DFT results

According to self-consistent phonons (a learned potential corrected by r2SCAN, on DFT's structure as the potential relaxed it when warm), Ca2BiF (P21/c) has a temperature from which it is stable by SCPH in a potential corrected to r2SCAN of 0.0 K, an anharmonicity σ, without zero-point motion, at 300 K by SCPH in a potential corrected to r2SCAN of 0.26, a static frequency of the softest mode that doubles the cell at 300 K by SCPH in a potential corrected to r2SCAN of 27 cm⁻¹, a static frequency of the lowest optical mode at Γ at 300 K by SCPH in a potential corrected to r2SCAN of 39 cm⁻¹, a lowest static frequency in the superlattice at 300 K by SCPH in a potential corrected to r2SCAN of 27 cm⁻¹ and a vibrational entropy at 300 K by SCPH in a potential corrected to r2SCAN of 143.6 J/(mol K).

At the r²SCAN level, WIrZn (P4/nmm) shows an energy above hull of 47 meV/atom, a cohesive energy of 5.73 eV/atom, a states at Fermi level of 0.31 per eV per atom, an unenhanced Sommerfeld coefficient of 2.16 mJ/(mol K²), a density of 16.81 g/cm³ and a formation energy with spin-orbit coupling of -0.197 eV/atom.

According to r²SCAN, Ba2AuGa4Ge3 (P-4m2) has an energy above hull of 69 meV/atom, a cohesive energy of 3.52 eV/atom, a states at Fermi level of 0.35 per eV per atom, an unenhanced Sommerfeld coefficient of 8.4 mJ/(mol K²), a density of 7.02 g/cm³ and a formation energy with spin-orbit coupling of -0.471 eV/atom.

According to r²SCAN, SrNiAl3 (Pnma) has an energy above hull of 64 meV/atom, a cohesive energy of 3.85 eV/atom, a states at Fermi level of 0.38 per eV per atom, an unenhanced Sommerfeld coefficient of 4.45 mJ/(mol K²) and a density of 3.97 g/cm³.

According to r²SCAN, Sc3NiZn2 (Cmmm) has an energy above hull of 9 meV/atom, a cohesive energy of 3.70 eV/atom, a states at Fermi level of 0.66 per eV per atom, an unenhanced Sommerfeld coefficient of 9.42 mJ/(mol K²) and a density of 5.14 g/cm³.

At the r²SCAN level, VPdAu6 (P4/mmm) shows an energy above hull of 58 meV/atom, a cohesive energy of 3.72 eV/atom, a states at Fermi level of 0.58 per eV per atom, an unenhanced Sommerfeld coefficient of 10.96 mJ/(mol K²), a density of 16.39 g/cm³ and a formation energy with spin-orbit coupling of -0.068 eV/atom.

At the r²SCAN level, LaZrRh2 (P4/mmm) shows an energy above hull of 96 meV/atom, a cohesive energy of 5.87 eV/atom, a states at Fermi level of 0.71 per eV per atom, an unenhanced Sommerfeld coefficient of 6.68 mJ/(mol K²) and a density of 8.99 g/cm³.

At the r²SCAN level, La3OsO7 (Cmcm) shows a vibrational entropy (50 K) of 25 J/(mol K), a vibrational entropy (100 K) of 77 J/(mol K), a vibrational entropy (200 K) of 179 J/(mol K), a vibrational entropy (298 K) of 263 J/(mol K), a vibrational entropy (600 K) of 434 J/(mol K) and a vibrational entropy (1000 K) of 570 J/(mol K).

According to PBEsol+DMFT, HfNi3 (Pmmn) has an electronic heat capacity coefficient γ of 4.808 mJ/(mol K²).

At the r²SCAN level, PaPdP2 (I4/mmm) shows an energy above hull of 0.0 meV/atom, a cohesive energy of 5.35 eV/atom, a states at Fermi level of 0.30 per eV per atom, an unenhanced Sommerfeld coefficient of 2.80 mJ/(mol K²), a density of 9.45 g/cm³ and a formation energy with spin-orbit coupling of -1.047 eV/atom.

According to r²SCAN, Co5Ge (Cmmm) has an energy above hull of 69 meV/atom, a cohesive energy of 4.55 eV/atom, a states at Fermi level of 0.60 per eV per atom, an unenhanced Sommerfeld coefficient of 8.46 mJ/(mol K²) and a density of 8.97 g/cm³.

According to PBEsol+DMFT, Zr2VS4Te2 (Cm) has an electronic heat capacity coefficient γ of 35.433 mJ/(mol K²).

At the r²SCAN level, LuPt2Si2 (P4/nmm) shows a vibrational entropy (50 K) of 26.0 J/(mol K), a vibrational entropy (100 K) of 67.5 J/(mol K), a vibrational entropy (200 K) of 130.0 J/(mol K), a vibrational entropy (298 K) of 174.0 J/(mol K), a vibrational entropy (600 K) of 257.0 J/(mol K) and a vibrational entropy (1000 K) of 320.0 J/(mol K).

At the r²SCAN level, AuSn with 5/10 of the Sn sublattice occupied by Ga shows a volume change on forming from the elements of 1.79 %, a heat of formation of -0.183 eV/atom and an energy above competing phases of 0.022 eV/atom.

According to r²SCAN, Li2MgGeO4 (Pmn21) has an isochoric heat capacity (50 K) of 11.2 J/(mol K), an isochoric heat capacity (100 K) of 40.8 J/(mol K), an isochoric heat capacity (200 K) of 102.4 J/(mol K), an isochoric heat capacity (298 K) of 140.0 J/(mol K), an isochoric heat capacity (600 K) of 180.8 J/(mol K) and an isochoric heat capacity (1000 K) of 192.0 J/(mol K).

At the PBEsol+DMFT level, VMo2CrO6 (R3) (under 8 GPa pressure) shows an electronic heat capacity coefficient γ of 14.03 mJ/(mol K²).